First-principles data

According to r²SCAN+rVV10, C14H20CoSi2 (space group P21) has an energy offset ΔE to the next same-spin valence band of 0.00 eV and an absolute energy difference between the majority- and minority-spin VBMs of 1.41 eV.